Simulation summary

Q: What does r2SCAN+rVV10 give for Tl₃Sc₂PuSe₆ [C2/m]?
A: The energy above the ground-state hull is 8 meV per atom, the atomization energy per atom is 4.38 eV atom⁻¹, the mass density is 7.28 g cm⁻³ and the formation energy E_f calculated with spin–orbit coupling (SOC) is -1.386 eV atom⁻¹.